Formula & Symmetry & Theory & Average distance from the Co site to its 10 nearest neighbors [Å] \\
\hline
Pt$_{3}$CoGe$_{4}$ & #6 & r²SCAN & 2.637 \\